Simulation summary

formula  symmetry  functional  result
α-cristobalite silica  -  GGA-PBE  unit-cell volume 183.4 Å³; number of formula units Z 4
Al4Se3S  Cm  r2SCAN+D4  unit cell volume 389.5 Å³; number of atoms in the cell 16
CsCl-type YZn  -  LDA  cell volume (2 atoms) 41.93 Å³
NaCl-type strontium sulfide  -  revPBE+D3  conventional cell volume (8 atoms) 213.3 Å³; volume per atom 26.66 Å³
ZrSnSe4  C2/m  rVV10  volume of the conventional unit cell (Z = 2) 321.5 Å³; volume per atom 26.79 Å³
cubic germanium selenide  -  GGA-PBE  unit cell volume (8 atoms) 180.9 Å³
Tl2Hg6Te7  P4_2nm  r²SCAN  volume of the conventional unit cell 1098 Å³; number of atoms in the cell 30
Cs2Ca4SiAs2  I4/mmm  r²SCAN  conventional cell volume (18 atoms) 627.1 Å³
LaYAgAl  P4mm  SCAN+rVV10  volume of the conventional unit cell (4 atoms) 100.5 Å³
Hf2Nb2C3  R-3m  r²SCAN  conventional cell volume (hexagonal axes) 277.0 Å³; number of atoms in the cell 21; volume per atom 13.19 Å³
C8H14INO2Si  P2_1  r2SCAN+rVV10  unit cell volume (54 atoms) 550.8 Å³
ScRhAu2  I4/mmm  PET-OMat-S (machine-learned potential)  volume of the conventional unit cell 136.1 Å³; number of atoms in the cell 8
Heusler ScCu2In  Fm-3m  r2SCAN+D3(BJ)-ATM+SOC  unit cell volume 253.9 Å³; number of atoms in the cell 16
Ti2VAg  P4_2/mmc  r²SCAN  conventional cell volume 126.1 Å³; number of formula units Z 2
Ti11Co4Ga9  Cmmm  r²SCAN  cell volume (48 atoms) 706.1 Å³; volume per atom 14.71 Å³
Y4ZrN5  I4/m  r2SCAN+rVV10  cell volume V 278.0 Å³; number of formula units Z 2